{"formula": "ScAuAl", "sg": "Pnma", "xc": "DFT (r2SCAN)", "magnetic moment [μB/formula unit]": 0.00}
{"formula": "FeLaBaO4", "sg": "I4mm, No. 107", "xc": "SCAN", "remark": "other calculations of this phase find no net moment", "magnetic moment [μB/formula unit]": 4.77}
{"formula": "Ba2ZnO2F2", "sg": "Cmce", "xc": "DFT (r2SCAN)", "magnetic moment [μB/formula unit]": 0.00}
{"formula": "Tl2ZnO2", "sg": "P3m1", "xc": "rev-vdW-DF2", "magnetic moment [μB/formula unit]": 0.00}
{"formula": "antifluorite Be2Si", "xc": "DFT (PBEsol)", "magnetic moment [μB/formula unit]": 0.00}
{"formula": "Sr2MnZrO6", "sg": "Fm-3m", "xc": "hybrid DFT (HSE06)", "magnetic moment [μB/formula unit]": 0.00}
{"formula": "Na2V2B2O9", "sg": "R-3", "xc": "DFT (r2SCAN)", "magnetic moment [μB/formula unit]": 0.00}
{"formula": "RhPd2Ni", "sg": "Pmm2", "xc": "DFT (LDA)", "remark": "another spin order may be lower", "magnetic moment [μB/formula unit]": 0.89}
{"formula": "BaPa2O6", "sg": "P63/mcm", "xc": "DFT (r2SCAN)", "magnetic moment [μB/formula unit]": 0.00}
{"formula": "FeNa2RbF5", "sg": "P4/mbm, No. 127", "xc": "PBE+U", "remark": "another spin order may be lower", "magnetic moment [μB/formula unit]": 4.00}
{"formula": "olivine-type Mg2SiSe4", "xc": "DFT (r2SCAN)", "magnetic moment [μB/formula unit]": 0.00}
{"formula": "TaCuRb2Se4", "sg": "Fddd, No. 70", "xc": "r2SCAN+rVV10", "magnetic moment [μB/formula unit]": 0.00}
{"formula": "Zn3PbLi2Cl12", "sg": "P-31m, No. 162", "xc": "DFT (r2SCAN)", "magnetic moment [μB/formula unit]": 0.00}
{"formula": "MnGa2O5", "sg": "Cmcm, No. 63", "xc": "DFT (r2SCAN)", "remark": "another spin order may be lower", "magnetic moment [μB/formula unit]": 3.00}
{"formula": "CdHg2MgSe4", "sg": "I-42m, No. 121", "xc": "hybrid DFT (HSE06)", "magnetic moment [μB/formula unit]": 0.00}
{"formula": "MnNb2", "sg": "I4/mcm, No. 140", "xc": "DFT (PBEsol)", "magnetic moment [μB/formula unit]": 0.47}